[r²SCAN+rVV10] tetragonal YSi₂(001) on top of TaAs(001): d_min (film–substrate) = 2.47 Å
[r²SCAN+rVV10] Zn₃P₂(001) on top of Si₃Ge(110) [diamond structure (100)]: d_min (film–substrate) = 2.28 Å, interfacial dipole energy = -0.48 eV
[r²SCAN+rVV10] Cmce Ga(111) on R3m GeTe(11-20): d_min (film–substrate) = 2.68 Å, interfacial dipole energy = -0.19 eV
[r²SCAN+rVV10] MoSi₂(110) on top of Pr₂O₂Te(103), coincidence cell 2: d_min (film–substrate) = 1.75 Å, interfacial dipole energy = 1.05 eV
[r²SCAN+rVV10] P4/mmm FePt(001) on C2/m Ga2O3(100): d_min (film–substrate) = 2.03 Å, interfacial dipole energy = 0.620 eV
[r²SCAN+rVV10] Cu(100) on top of Y₂O₃(110): d_min (film–substrate) = 2.00 Å, interfacial dipole energy = 2.29 eV
[r²SCAN+rVV10] Bi(01-12) on top of NaI(110): d_min (film–substrate) = 3.52 Å, interfacial dipole energy = 0.145 eV
[r²SCAN+rVV10] TbZn(110) on top of Cs₂PtC₂(10-10), coincidence cell 2: d_min (film–substrate) = 3.67 Å, interfacial dipole energy = 2.04 eV
[r²SCAN+rVV10] PdGe(101) on top of Ba₄As₂O(110): d_min (film–substrate) = 2.50 Å, interfacial dipole energy = 2.82 eV
[r²SCAN+rVV10] Fm-3m AcH2(111) on Pnma GeS(001): d_min (film–substrate) = 2.90 Å, interfacial dipole energy = -2.04 eV
[r²SCAN+rVV10] WSi₂(001) on top of Ag₂MoO₄(110): d_min (film–substrate) = 1.65 Å, interfacial dipole energy = -0.58 eV
[r²SCAN+rVV10] LaRu₂(110) on top of ScAuSn(110): d_min (film–substrate) = 2.62 Å, interfacial dipole energy = -0.49 eV
[r²SCAN+rVV10] F-43m AlP(100) on I-4 ZnAl2Te4(100): d_min (film–substrate) = 2.26 Å
[r²SCAN+rVV10] VH₂(110) on top of Ba₂ZnN₂(110): d_min (film–substrate) = 1.74 Å, interfacial dipole energy = 1.99 eV
[r²SCAN+rVV10] Fm-3m Pb(110) on Pmc21 AlGaN2(100) [wurtzite (11-20)], fit 3: d_min (film–substrate) = 2.42 Å, interfacial dipole energy = -0.696 eV
[r²SCAN+rVV10] Al(100) on top of HfSiO₄(110): d_min (film–substrate) = 1.84 Å, interfacial dipole energy = 0.300 eV
[r²SCAN+rVV10] CoAl(110) on top of Ga₂AsP(100) [zincblende (110)]: d_min (film–substrate) = 2.20 Å, interfacial dipole energy = 0.76 eV
[r²SCAN+rVV10] Fd-3m NdMg2(110) on F-43m BeS(110): d_min (film–substrate) = 2.63 Å, interfacial dipole energy = -0.97 eV
[r²SCAN+rVV10] PdCoO₂(01-12) on top of Li₂PdO₂(001): d_min (film–substrate) = 1.94 Å, interfacial dipole energy = 1.70 eV
[r²SCAN+rVV10] TbTe(100) on top of tetragonal PbTiO₃(210): d_min (film–substrate) = 2.24 Å, interfacial dipole energy = 0.21 eV
[r²SCAN+rVV10] SiTe₂(0001) on top of RbYS₂(10-14): d_min (film–substrate) = 3.54 Å, interfacial dipole energy = 0.418 eV
[r²SCAN+rVV10] I-42d SiO2(001) on P-3m1 Hf2N2S(01-11): d_min (film–substrate) = 1.69 Å
[r²SCAN+rVV10] AuZn(100) on top of cubic CdS(110): d_min (film–substrate) = 2.25 Å, interfacial dipole energy = -0.542 eV
[r²SCAN+rVV10] Cmcm ScGe2(010) on F-43m ZnS(100): d_min (film–substrate) = 2.65 Å, interfacial dipole energy = -1.04 eV
[r²SCAN+rVV10] Ti₂AlN(0001) on top of SrO₂(001): d_min (film–substrate) = 1.86 Å, interfacial dipole energy = 1.62 eV
[r²SCAN+rVV10] Fm-3m Cu(100) on C2/c CaGa4O7(110): d_min (film–substrate) = 1.93 Å, interfacial dipole energy = -0.09 eV
[r²SCAN+rVV10] Pm-3m ScPd3(110) on Fd-3m MgAl2O4(110): d_min (film–substrate) = 1.99 Å
[r²SCAN+rVV10] Mo₃Ga(100) on top of AlN(10-10): d_min (film–substrate) = 2.12 Å, interfacial dipole energy = 0.85 eV
[r²SCAN+rVV10] Im-3m Ta(110) on F-43m BAs(110): d_min (film–substrate) = 2.36 Å, interfacial dipole energy = 0.216 eV
[r²SCAN+rVV10] TiNb₃O₆(11-20) on top of Si(111), coincidence cell 2: d_min (film–substrate) = 1.69 Å
[r²SCAN+rVV10] Pm-3m TiIr3(100) on Fm-3m CdF2(111), fit 3: d_min (film–substrate) = 2.02 Å, interfacial dipole energy = 0.349 eV
[r²SCAN+rVV10] HfN(100) on top of cubic CdSe(110): d_min (film–substrate) = 2.77 Å, interfacial dipole energy = -2.27 eV